rVV10 run on InSb [P4/nmm] finished: volume of the conventional unit cell = 121.7 Å³, number of atoms in the cell = 4, volume per atom = 30.43 Å³
vdW-DF-C09 run on PbH2 [Pnma] finished: volume of the unit cell = 189.4 Å³, number of atoms in the cell = 12
PBEsol run on HgO [Pm3̄n, #223] finished: unit cell volume = 258.3 Å³, number of formula units Z = 6
MS-B86bl run on InGaAs₂ [P4/mmm, #123] finished: unit-cell volume = 84.85 Å³, number of formula units Z = 1
rev-vdW-DF2 run on Zr₂S₃Te [Pmn2₁, #31] finished: cell volume (12 atoms) = 307.2 Å³
PBE+D3(BJ) run on Al₂B₂N₃As [P3m1, #156] finished: cell volume = 81.31 Å³, number of atoms in the cell = 8
LDA run on CuAg [P4/nmm, #129] finished: unit cell volume = 54.38 Å³, number of atoms in the cell = 4
r²SCAN run on Ba2NiAu6Ge [R-3m] finished: unit cell volume (hexagonal axes, Z = 3) = 714.6 Å³, volume per atom = 23.82 Å³
r²SCAN run on TiAgCo₄ [F4̄3m, #216] (remark: doubtful) finished: unit cell volume = 305.4 Å³, number of atoms in the cell = 24, volume per atom = 12.72 Å³
MACE-MPA-0 (machine-learned potential) run on CrZn4 [I4/m] finished: unit-cell volume (10 atoms) = 147.8 Å³
SevenNet-l3i5 (machine-learned potential) run on ScTi₃Co₂Ni₆ [Cm, #8] finished: volume of the conventional unit cell (Z = 2) = 302.7 Å³, volume per atom = 12.61 Å³
EAM (force field) run on CoAl₃ [P6₃/mmc, #194] finished: unit-cell volume (Z = 2) = 130.8 Å³
HSE06 run on HgZn₆O₇ [P2₁, #4] finished: unit cell volume (28 atoms) = 352.8 Å³, volume per atom = 12.60 Å³
PBE+U run on Mg₂NiFeO₄ [Cc, #9] finished: unit cell volume = 315.2 Å³, number of formula units Z = 4, volume per atom = 9.850 Å³
r²SCAN run on RbKHgTe [F4̄3m, #216] finished: cell volume = 607.5 Å³, number of atoms in the cell = 16
LDA run on α-PbO2-type SnO2 [Pbcn] finished: cell volume V = 142.4 Å³, number of formula units Z = 4